First-principles data

- CdK<sub>2</sub>O<sub>4</sub>Pb (P2/m): r2SCAN volume of the conventional unit cell (Z = 1) 123.2 Å³
- CaCu<sub>2</sub>O<sub>3</sub> (Pmmn): r²SCAN+U volume of the conventional unit cell 145.0 Å³, number of formula units Z 2
- InBP2 (R3m): MACE-MPA-0 (machine-learned potential) volume of the conventional unit cell (hexagonal axes, 12 atoms) 219.2 Å³
- AgAlSe2 (Amm2): PBEsol volume of the conventional unit cell (Z = 8) 787.1 Å³
- Ge<sub>4</sub>IrNi (P4/mmm): HSE06 volume of the conventional unit cell (Z = 1) 96.55 Å³, volume per atom 16.09 Å³
- Al<sub>2</sub>Te<sub>6</sub>Zn<sub>3</sub> (C2): r2SCAN volume of the conventional unit cell (22 atoms) 662.4 Å³, volume per atom 30.11 Å³
- C<sub>8</sub>Sc<sub>3</sub>V<sub>7</sub> (R-3m): r2SCAN volume of the conventional unit cell (hexagonal axes, Z = 3) 576.7 Å³, volume per atom 10.68 Å³
- B<sub>2</sub>CoV<sub>2</sub> (P4/mbm): r2SCAN volume of the conventional unit cell 93.00 Å³, number of formula units Z 2, volume per atom 9.300 Å³
- CsLiTe<sub>2</sub>V (I-4m2): PBE volume of the conventional unit cell 329.2 Å³, number of formula units Z 2
- C<sub>3</sub>Nb<sub>2</sub>Ta<sub>4</sub> (P3m1): r²SCAN+rVV10 volume of the conventional unit cell (Z = 1) 124.4 Å³
- As<sub>4</sub>Cd<sub>3</sub>Ni<sub>3</sub>O<sub>16</sub> (P2<sub>1</sub>/c): r²SCAN+U volume of the conventional unit cell (Z = 2) 670.3 Å³
- BiInNi<sub>2</sub> (P4mm): PBEsol volume of the conventional unit cell 69.29 Å³, number of atoms in the cell 4
- Co<sub>3</sub>Th<sub>7</sub> (P6<sub>3</sub>mc): LDA volume of the conventional unit cell 471.0 Å³, number of formula units Z 2
- CdHf (P4/nmm): r2SCAN volume of the conventional unit cell (Z = 2) 85.35 Å³, volume per atom 21.34 Å³
- MgNSc<sub>2</sub> (Cmcm): r2SCAN volume of the conventional unit cell 277.6 Å³, number of formula units Z 4, volume per atom 17.35 Å³
- AlGaN<sub>5</sub>Sc<sub>3</sub> (I4mm): r2SCAN volume of the conventional unit cell 210.0 Å³, number of atoms in the cell 20
- AuCuPd<sub>2</sub>Zn (Cmcm): HSE12s volume of the conventional unit cell 294.7 Å³, number of atoms in the cell 20, volume per atom 14.74 Å³
- FI<sub>2</sub>La (P6<sub>3</sub>/mmc): r²SCAN+D3(BJ) volume of the conventional unit cell (Z = 2) 250.0 Å³, volume per atom 31.25 Å³
- BiAuI2Br2 (C2/m): r2SCAN volume of the conventional unit cell 471.5 Å³, number of atoms in the cell 12
- CO<sub>8</sub>Sn<sub>3</sub> (R3m): SevenNet-l3i5+D3(BJ) (machine-learned potential) volume of the conventional unit cell (hexagonal axes, 36 atoms) 829.1 Å³
- BaKP (F-43m): PET-OMat-S (machine-learned potential) volume of the conventional unit cell (Z = 4) 453.4 Å³
- TiVC2 (P4/mmm): PBEsol volume of the conventional unit cell (4 atoms) 37.13 Å³
- NbSTe (P-3m1): PBE+D3(BJ) volume of the conventional unit cell 130.8 Å³, number of formula units Z 2
- Mg<sub>2</sub>Pt<sub>3</sub>Zr (P4/mmm): MACE-MPA-0 (machine-learned potential) volume of the conventional unit cell 101.5 Å³, number of formula units Z 1